Calculated properties

L12 Ni3Fe (space group Pm-3m)
functional: r2SCAN+rVV10
cell volume V (Z = 1): 42.95 Å³

TiRuCoP2 (space group I-4m2)
functional: PET-OMat-S (machine-learned potential)
cell volume V: 132.7 Å³
number of atoms in the cell: 10

LaY2B6 (space group P6/mmm)
functional: r²SCAN
cell volume V (9 atoms): 114.7 Å³

Ca2AuIn (space group P4/mmm)
functional: rev-vdW-DF2
cell volume V: 103.7 Å³
number of formula units Z: 1

HfTi2C3 (space group P-3m1)
functional: optPBE-vdW
cell volume V: 158.9 Å³
number of atoms in the cell: 12

Zn2Ga2Sn2BiSb5 (space group C2)
functional: GGA-PBEsol
cell volume V (24 atoms): 738.8 Å³

hcp magnesium (space group P63/mmc)
functional: EAM (force field)
cell volume V (2 atoms): 45.56 Å³

ScNiC2 (space group Amm2)
functional: DFT-LDA
cell volume V (8 atoms): 80.31 Å³

TiVN (space group P4/mmm)
functional: PET-OMat-S (machine-learned potential)
cell volume V: 34.74 Å³
number of atoms in the cell: 3

Sn3SbTe2 (space group P-3m1)
functional: r2SCAN+rVV10
cell volume V: 182.1 Å³
number of formula units Z: 1

Na2O (space group Fm-3m)
functional: GGA-PBE
cell volume V (12 atoms): 177.4 Å³
volume per atom: 14.78 Å³

NaCl-type rubidium iodide
functional: SevenNet-0 (machine-learned potential)
cell volume V: 419.2 Å³
number of atoms in the cell: 8